Computed values

| formula | symmetry | case | method | remark | result |
|---|---|---|---|---|---|
| monoclinic CsI2 | No. 12 | +2.25% shear deformation between [010] and [100] | HSE | - | lowest optical phonon at the zone centre (negative if imaginary) 11.17 cm⁻¹ |
| a-ZrO2-La2O3 (molar ratio 75:25) | - | - | r²SCAN | a learned potential made the glass | static dielectric constant 24.810 |
| orthorhombic In2Ga3BSb6 | No. 25 | - | vdW-DF3-opt2 | - | volume 29.1 Å³/atom |
| monoclinic Ti4ON4 | No. 8 | - | r²SCAN | - | density 4.74 g/cm³; energy above competing phases 40 meV/atom; cohesive energy 6.59 eV/atom; states at Fermi level 0.33 per eV per atom |
| FeSi-type ReSi | - | - | r²SCAN | - | electrons per atom (filled shells, Re 5d) 6.2; band centre from the Fermi level (filled shells, Re 5d) -3.38 eV; electrons per atom (filled shells, Si 3p) 2.7; band centre from the Fermi level (filled shells, Si 3p) -5.01 eV |
| monoclinic Na2YInO4 | No. 10 | - | r2SCAN with spin–orbit coupling | - | valence spin splitting 0.00 meV; valence spin splitting coefficient α 0.00 eV Å; conduction spin splitting 0.00 meV; conduction spin splitting coefficient α 0.00 eV Å |
| tetragonal SrCaZnN2 | No. 107 | n-type carriers | HSE06 with spin–orbit coupling | - | Seebeck coefficient at 600 K (doping 1e+18 per cm³) -636 μV/K; Seebeck coefficient at 600 K (doping 1e+19 per cm³) -442 μV/K; Seebeck coefficient at 600 K (doping 1e+20 per cm³) -277 μV/K; Seebeck coefficient at 600 K (doping 1e+21 per cm³) -151 μV/K |
| NbW2S3Se3 | P3m1 | - | HSE06+D3(BJ) | - | calculated band gap 0.00 eV |
| monoclinic Cr4Nb9S16 | No. 5 | - | r²SCAN | - | bulk modulus 100 GPa |
| Nd3Cu4Sn4 | Immm | - | r²SCAN | - | reflectance (450 nm) 49 %; reflectance (550 nm) 48 %; reflectance (633 nm) 47 %; reflectance (650 nm) 47 % |
| tetragonal YAg2Zn2V3O12 | No. 142 | - | HSE | - | calculated band gap 3.42 eV |
| orthorhombic Mg6IrPt5 | No. 65 | - | r²SCAN | - | electrons per atom (filled shells, Ir 5d) 8.6; band centre from the Fermi level (filled shells, Ir 5d) -2.06 eV; electrons per atom (filled shells, Pt 5d) 9.4; band centre from the Fermi level (filled shells, Pt 5d) -3.23 eV |
| CuV2O6 | P-1 | - | r²SCAN | - | density 3.93 g/cm³; energy above competing phases -5 meV/atom; cohesive energy 5.49 eV/atom |
| rhombohedral Ba6AuIn | No. 148 | - | r²SCAN | - | sizes of spin moments (with spin-orbit coupling, In) 0.34 μB |
| trigonal ordered Cd0.25Zn0.75O | No. 156 | hole carriers | HSE06 with spin–orbit coupling | - | Seebeck coefficient at 900 K (doping 1e+18 per cm³) 776 μV/K; Seebeck coefficient at 900 K (doping 1e+19 per cm³) 578 μV/K; Seebeck coefficient at 900 K (doping 1e+20 per cm³) 380 μV/K; Seebeck coefficient at 900 K (doping 1e+21 per cm³) 189 μV/K |
| Y6P5F | C2/m | - | r²SCAN | - | nearest neighbours (Y–P) 2.73 Å; nearest neighbours (Y–F) 2.86 Å |
| hexagonal YHSe | No. 187 | hole carriers | r2SCAN with spin–orbit coupling | - | Seebeck coefficient at 300 K (doping 1e+18 per cm³) 347 μV/K; Seebeck coefficient at 300 K (doping 1e+19 per cm³) 164 μV/K; Seebeck coefficient at 300 K (doping 1e+20 per cm³) 48 μV/K |
| α-Si3N4 | P31c | B on N's site, site 2a at 0 0 0.29 | DD-RSH-CAM | - | emission width at 300 K (hole capture at charge -1) 0.76 eV |
| monoclinic CsSnSbSe3 | No. 11 | - | r2SCAN+rVV10 | - | volume 33.8 Å³/atom |
| orthorhombic Mg3PN | No. 62 | - | r²SCAN | - | electrons per atom (filled shells, P 3p) 5.0; band centre from the valence band top (filled shells, P 3p) -2.07 eV; electrons per atom (filled shells, N 2p) 5.1; band centre from the valence band top (filled shells, N 2p) -2.71 eV |
| triclinic V2OF5 | No. 1 | at a temperature of 300 K | r2SCAN+U | - | frequency below which heat is carried in 100 nm grains (50%) 96 cm-1; frequency below which heat is carried in 100 nm grains (90%) 282 cm-1 |
| monoclinic Na2HoPuTe4 | No. 10 | - | r2SCAN+rVV10 shifted to the HSE06 gap | - | refractive index at 589 nm (nearly perpendicular to the ab plane) 2.65; refractive index at 589 nm (along b) 2.86; refractive index at 589 nm (at 4° from a) 2.95 |
| hexagonal AlSe | No. 187 | at a temperature of 600 K | r2SCAN+rVV10 | - | frequency below which heat is carried (50%) 68 cm-1; frequency below which heat is carried (90%) 113 cm-1 |
| ZnIn3AsSe4 | P1 | P1 order with 50% unlike pairs | r²SCAN | - | volume 28.0 Å³/atom |